Simulation summary

According to r2SCAN, α-B₂O₃ (P3₁21) has an electron occupation of the 2p subshell per boron atom of 1.1, a centre of gravity of the occupied B 2p states with respect to the top of the valence band of -4.69 eV, an electron occupation of the 2p subshell per oxygen atom of 4.9 and a centre of gravity of the occupied O 2p states with respect to the top of the valence band of -2.76 eV.
According to r2SCAN+U, Zr₁₁VO₂₄ (Pmm2) has an electron occupation of the 4d subshell per zirconium atom of 1.7, a centre of gravity of the occupied Zr 4d states with respect to the top of the valence band of -4.54 eV, an electron occupation of the 3d subshell per vanadium atom of 2.9, a centre of gravity of the occupied V 3d states with respect to the top of the valence band of -3.38 eV, an electron occupation of the 2p subshell per oxygen atom of 4.9 and a centre of gravity of the occupied O 2p states with respect to the top of the valence band of -3.56 eV.
According to r2SCAN, PdRhTiSe₄ (Cm) has an electron occupation of the 4d subshell per palladium atom of 9.1, a Pd 4d-band center vs. E_F (occupied states) of -2.83 eV, an electron occupation of the 4d subshell per rhodium atom of 8.0, a Rh 4d-band center vs. E_F (occupied states) of -3.04 eV, an electron occupation of the 3d subshell per titanium atom of 2.8 and a Ti 3d-band center vs. E_F (occupied states) of -2.74 eV.
At the r2SCAN level, RbMnZnH6 (P-6m2) shows an electron occupation of the 4p subshell per rubidium atom of 6.0, a centre of gravity of the occupied Rb 4p states with respect to the top of the valence band of -11.83 eV, an electron occupation of the 3d subshell per manganese atom of 5.9, a centre of gravity of the occupied Mn 3d states with respect to the top of the valence band of -2.61 eV, an electron occupation of the 3d subshell per zinc atom of 10 and a centre of gravity of the occupied Zn 3d states with respect to the top of the valence band of -7.56 eV.
At the r2SCAN level, Sc₂ZrAu₂ (P4/mbm) shows an electron occupation of the 3d subshell per scandium atom of 1.9, a Sc 3d-band center vs. E_F (occupied states) of -1.93 eV, an electron occupation of the 4d subshell per zirconium atom of 3.1, a Zr 4d-band center vs. E_F (occupied states) of -1.15 eV, an electron occupation of the 5d subshell per gold atom of 9.5 and an Au 5d-band center vs. E_F (occupied states) of -5.24 eV.
According to r2SCAN, CaSn (Cmcm) has an electron occupation of the 5s subshell per tin atom of 1.6, a Sn 5s-band center vs. E_F (occupied states) of -7.61 eV, an electron occupation of the 5p subshell per tin atom of 3.6 and a Sn 5p-band center vs. E_F (occupied states) of -2.37 eV.
According to r2SCAN, Ni₂Rh₂Ir (R3̄m) has an electron occupation of the 3d subshell per nickel atom of 8.7, a Ni 3d-band center vs. E_F (occupied states) of -2.20 eV, an electron occupation of the 4d subshell per rhodium atom of 8.2, a Rh 4d-band center vs. E_F (occupied states) of -3.18 eV, an electron occupation of the 5d subshell per iridium atom of 7.8 and an Ir 5d-band center vs. E_F (occupied states) of -3.93 eV.
At the r2SCAN level, La₂CoCu (P2₁/m) shows an electron occupation of the 5d subshell per lanthanum atom of 2.4, a La 5d-band center vs. E_F (occupied states) of -1.75 eV, an electron occupation of the 4f subshell per lanthanum atom of 0.2, a La 4f-band center vs. E_F (occupied states) of -1.36 eV, an electron occupation of the 3d subshell per cobalt atom of 7.9 and a Co 3d-band center vs. E_F (occupied states) of -1.66 eV.
At the r2SCAN level, Ta₂Pd₉Al (P4/mmm) shows an electron occupation of the 5d subshell per tantalum atom of 3.6, a Ta 5d-band center vs. E_F (occupied states) of -4.08 eV, an electron occupation of the 4d subshell per palladium atom of 9.2, a Pd 4d-band center vs. E_F (occupied states) of -4.05 eV, an electron occupation of the 3p subshell per aluminum atom of 2.1 and an Al 3p-band center vs. E_F (occupied states) of -4.23 eV.
According to r2SCAN+U, CaFeP₂O₇ (P2₁/c) has an electron occupation of the 3d subshell per iron atom of 6.2, a centre of gravity of the occupied Fe 3d states with respect to the top of the valence band of -3.22 eV, an electron occupation of the 3p subshell per phosphorus atom of 1.1, a centre of gravity of the occupied P 3p states with respect to the top of the valence band of -6.94 eV, an electron occupation of the 2p subshell per oxygen atom of 5.1 and a centre of gravity of the occupied O 2p states with respect to the top of the valence band of -4.56 eV.
At the r2SCAN level, RbPaWO₆ (Imma) shows an electron occupation of the 5d subshell per tungsten atom of 3.0, a centre of gravity of the occupied W 5d states with respect to the top of the valence band of -4.35 eV, an electron occupation of the 2p subshell per oxygen atom of 4.7 and a centre of gravity of the occupied O 2p states with respect to the top of the valence band of -2.24 eV.
According to r2SCAN+rVV10, CdC₂H₃PO₃·H₂O (Pmn2₁) has an electron occupation of the 4d subshell per cadmium atom of 10, a centre of gravity of the occupied Cd 4d states with respect to the top of the valence band of -6.11 eV, an electron occupation of the 1s subshell per hydrogen atom of 0.6, a centre of gravity of the occupied H 1s states with respect to the top of the valence band of -5.61 eV, an electron occupation of the 2p subshell per carbon atom of 3.2 and a centre of gravity of the occupied C 2p states with respect to the top of the valence band of -3.41 eV.
According to r2SCAN, Sc4AlSnN2 (P-6m2) has an electron occupation of the 5p subshell per tin atom of 2.9, a Sn 5p-band center vs. E_F (occupied states) of -3.00 eV, an electron occupation of the 2p subshell per nitrogen atom of 4.2 and a N 2p-band center vs. E_F (occupied states) of -4.16 eV.
According to r2SCAN, Ag3GaAl2 (P21/m) has an electron occupation of the 3p subshell per aluminum atom of 2.3 and an Al 3p-band center vs. E_F (occupied states) of -4.20 eV.
According to r2SCAN+rVV10, Y₄SiTe₂Se (P2/m) has an electron occupation of the 5p subshell per tellurium atom of 4.6, a Te 5p-band center vs. E_F (occupied states) of -4.07 eV, an electron occupation of the 4p subshell per selenium atom of 4.6 and a Se 4p-band center vs. E_F (occupied states) of -4.99 eV.
At the r2SCAN level, Ba2Au3GaGe4 (P-4m2) shows an electron occupation of the 4p subshell per gallium atom of 2.1, a Ga 4p-band center vs. E_F (occupied states) of -4.15 eV, an electron occupation of the 4s subshell per germanium atom of 1.6, a Ge 4s-band center vs. E_F (occupied states) of -8.31 eV, an electron occupation of the 4p subshell per germanium atom of 3.1 and a Ge 4p-band center vs. E_F (occupied states) of -3.02 eV.
At the r2SCAN level, Ni₄InSi (Pmc2₁) shows an electron occupation of the 3p subshell per silicon atom of 3.0 and a Si 3p-band center vs. E_F (occupied states) of -4.72 eV.
At the r2SCAN level, Sc₂ZrGa (P4/mmm) shows an electron occupation of the 3d subshell per scandium atom of 1.8, a Sc 3d-band center vs. E_F (occupied states) of -1.37 eV, an electron occupation of the 4d subshell per zirconium atom of 3.2, a Zr 4d-band center vs. E_F (occupied states) of -1.08 eV, an electron occupation of the 4s subshell per gallium atom of 1.3 and a Ga 4s-band center vs. E_F (occupied states) of -6.50 eV.
At the r2SCAN level, VCoNi₁₄ (Amm2) shows an electron occupation of the 3d subshell per vanadium atom of 4.0, a V 3d-band center vs. E_F (occupied states) of -2.79 eV, an electron occupation of the 3d subshell per cobalt atom of 7.8, a Co 3d-band center vs. E_F (occupied states) of -2.83 eV, an electron occupation of the 3d subshell per nickel atom of 8.8 and a Ni 3d-band center vs. E_F (occupied states) of -2.34 eV.
According to r2SCAN, Mg₂OsH₆ (Fm3̄m) has an electron occupation of the 5d subshell per osmium atom of 7.6, a centre of gravity of the occupied Os 5d states with respect to the top of the valence band of -1.46 eV, an electron occupation of the 1s subshell per hydrogen atom of 1.3 and a centre of gravity of the occupied H 1s states with respect to the top of the valence band of -3.57 eV.
According to r2SCAN, Ca₃La₃Au₄ (Amm2) has an electron occupation of the 5d subshell per lanthanum atom of 2.4, a La 5d-band center vs. E_F (occupied states) of -1.97 eV, an electron occupation of the 4f subshell per lanthanum atom of 0.2, a La 4f-band center vs. E_F (occupied states) of -2.10 eV, an electron occupation of the 5d subshell per gold atom of 9.6 and an Au 5d-band center vs. E_F (occupied states) of -4.93 eV.
According to r2SCAN+U, Tutton salt K₂Co(SeO₄)₂·6H₂O has an electron occupation of the 4p subshell per selenium atom of 1.4, a centre of gravity of the occupied Se 4p states with respect to the top of the valence band of -5.78 eV, an electron occupation of the 2p subshell per oxygen atom of 5.0 and a centre of gravity of the occupied O 2p states with respect to the top of the valence band of -3.49 eV.
According to r2SCAN, Sc₆CuAu₅ (Cmmm) has an electron occupation of the 3d subshell per scandium atom of 1.9, a Sc 3d-band center vs. E_F (occupied states) of -2.35 eV, an electron occupation of the 3d subshell per copper atom of 9.7, a Cu 3d-band center vs. E_F (occupied states) of -3.05 eV, an electron occupation of the 5d subshell per gold atom of 9.6 and an Au 5d-band center vs. E_F (occupied states) of -5.29 eV.
At the r2SCAN level, SrNiPdAs₂ (P4/nmm) shows an electron occupation of the 3d subshell per nickel atom of 9.0, a Ni 3d-band center vs. E_F (occupied states) of -1.75 eV, an electron occupation of the 4d subshell per palladium atom of 9.3, a Pd 4d-band center vs. E_F (occupied states) of -3.57 eV, an electron occupation of the 4s subshell per arsenic atom of 1.7 and an As 4s-band center vs. E_F (occupied states) of -11.43 eV.